Simulation summary

Crystal & Space group & System & Theory & Remark & Result \\
\hline
Ca$_{2}$ZnN$_{2}$(110) [I4/mmm]/Si(111) [Fd$\bar{3}$m] stack & - & - & r²SCAN+rVV10 with HSE06 band edges & - & valence-band edge of the film above that of the substrate -0.531 eV; conduction-band edge of the film above that of the substrate -0.0482 eV \\
C14 VBe2 & P63/mmc & - & r2SCAN & - & maximum local spin magnetic moment μ$_{spin}$ within a sphere 0.71 Bohr magnetons; average spin splitting in the highest 1 eV of occupied states 0.025 eV; mean spin-splitting energy over the first 1 eV of the unoccupied bands 0.049 eV; highest degree of spin polarisation of an electric current 0.0 %; total energy of the lowest non-AM ordering minus that of the lowest AM ordering -5.6 meV per magnetic atom \\
Sr2CaAs2 & Ibam & holes & HSE06 + spin-orbit coupling & - & max. power factor/τ (Seebeck magnitude ≥ 100 μV/K, T = 300 K) 6.0 ×10¹⁰ W/(m K² s) \\
ZnSe(100) [F$\bar{4}$3m] with an AlInP$_{2}$(001) [P$\bar{4}$m2] [zincblende (100)] overlayer, lattice match 2 & - & - & r²SCAN+rVV10 & - & minimum distance across the interface 2.32 Å \\
Pb$_{10}$Mg$_{2}$Te$_{3}$Se$_{6}$S$_{3}$ & I4/mmm, no. 139 & - & LDA & doubtful: it includes the strain energy of another functional's geometry & heat of formation -0.54 eV atom⁻¹ \\
SrBe$_{2}$N$_{2}$ & I4/mcm, no. 140 & - & r2SCAN & - & avg. on-site spring constant k of Sr 120 N/m; avg. on-site spring constant k of Be 281 N/m; avg. on-site spring constant k of N 284 N/m \\
CoBO3 & R-3c & Be on B's site, in equilibrium with the phases into which the crystal would decompose & r²SCAN with HSE06 band edges & - & formation energy in the -1 charge state with the Fermi level at the valence band maximum 3.61 eV \\
pyrophanite (MnTiO3) & R-3 & - & r²SCAN+U & - & modulus of rigidity 69 GPa; modulus of elasticity in tension 183 GPa \\
Sr$_{2}$SbH & P4/nmm, no. 129 & evaluated at temperature T = 300 K & r²SCAN+rVV10 & - & phonon thermal conductivity along the a axis 4.8 W m⁻¹ K⁻¹; lattice thermal conductivity along the b axis 4.8 W m⁻¹ K⁻¹; lattice part of the thermal conductivity along c 3.1 W m⁻¹ K⁻¹ \\
In7Te10 & R32 & at 600 K & r²SCAN+rVV10 & - & phonon thermal conductivity along the a axis 0.27 W m⁻¹ K⁻¹; lattice thermal conductivity along the b axis 0.27 W m⁻¹ K⁻¹; lattice part of the thermal conductivity along c 0.38 W m⁻¹ K⁻¹ \\
layered LiNbO$_{2}$ & - & Cl$_\text{O}$ center & DD-RSH-CAM & further charges may be stable & donor level (+/0) above E$_{v}$ 1.75 eV; donor level (+/0) below E$_{c}$ 0.83 eV; acceptor level (0/-) above E$_{v}$ 2.20 eV \\
LiZrPtGa & F$\bar{4}$3m, no. 216 & +4.5% isotropic strain within the (001) plane & LAK & - & volume per atom 16.8 A^3/atom \\
YSnON & R3m, no. 160 & - & HSE06 & - & calculated E$_{g}$^dir 2.65 eV; calculated band gap with SOC 2.32 eV \\
Mn2Fe3Pt2Ni & Pmm2 & - & r²SCAN+rVV10 & not the ground state & calculated band gap E$_{g}$ 0.00 eV \\
Mo2AsP & Imm2 & - & r2SCAN & - & heat of formation -0.44 eV atom⁻¹ \\
Na$_{2}$IrCuH$_{6}$ & P$\bar{3}$m1, no. 164 & - & r2SCAN & - & average partial charge on sodium by Bader partitioning 0.86 e; average partial charge on iridium by Bader partitioning -0.05 e; average partial charge on copper by Bader partitioning 0.36 e; average partial charge on hydrogen by Bader partitioning -0.34 e \\
YPd$_{6}$As$_{4}$ & P$\bar{6}$m2, no. 187 & - & r2SCAN & - & λ at the reflectance dip 490 nm; reflectance at the dip 39 % \\
C$_{7}$H$_{3}$NO$_{4}$Pb & P2$_{1}$/c, no. 14 & - & r²SCAN+rVV10 shifted to the HSE06 gap & - & refractive index n for 589 nm light polarised at 40° to the c axis 1.77; b-axis refractive index at 589 nm 1.97; n(589 nm) at 15° from the a axis 2.03 \\
K$_{4}$NpPu$_{3}$S$_{8}$ & R$\bar{3}$m, no. 166 & - & r²SCAN+rVV10 & - & N$_{V}$ (300 K) 5e+19 cm^-3; energy offset ΔE to the next same-spin valence band 0.04 eV; energy spacing ΔE between the α- and β-spin valence-band tops 2.01 eV \\
VMo$_{2}$TaSe$_{8}$ & P3m1, no. 156 & - & SCAN & - & net magnetization 0.14 μB/atom \\
Sb4N6O & Pnnm & - & MACE-MPA-0 (machine-learned potential) & - & bulk modulus B$_{0}$ 60 GPa \\
CaLaY$_{2}$Te$_{4}$ & P2/m, no. 10 & - & r²SCAN+rVV10 & - & electronic density of states N(E$_{F}$) with SO coupling 0.51 per eV per atom \\
SrLaAgSe$_{2}$S & Cmcm, no. 63 & mobile holes (h⁺) & HSE06 + spin-orbit coupling & - & (S²σ/τ)_max at T = 300 K 7.1 ×10¹⁰ W/(m K² s); (S²σ/τ)_max at T = 600 K 21 ×10¹⁰ W/(m K² s); (S²σ/τ)_max at T = 900 K 37 ×10¹⁰ W/(m K² s) \\
SrLa$_{2}$O$_{4}$ & Pnma, no. 62 & - & r2SCAN & - & electronic part of the relative permittivity (ε$_{el}$) 4.17; ε$_{ion}$ 24.7; refractive index n 2.04; birefringence Δn 0.040; optical reflectivity at photon energies below E$_{g}$ 0.117; α$_{e}$ 14.3 Å³ per formula unit \\